First-principles data

Crystal & Symmetry & Method & Result \\
\hline
rocksalt rubidium bromide & Fm$\bar{3}$m & PBE+D3(BJ) & volume of the conventional unit cell (Z = 4) 326.8 Å³ \\
wurtzite InP & P63mc & GGA-PBE & volume of the unit cell 105.4 Å³; number of atoms in the cell 4 \\
PbHg$_7$SSe$_7$ & P3m1 & GGA-PBEsol & unit cell volume (16 atoms) 471.3 Å³ \\
Ta$_2$NbRu$_3$ & P4/mmm & GGA-PBEsol & unit cell volume (6 atoms) 93.52 Å³ \\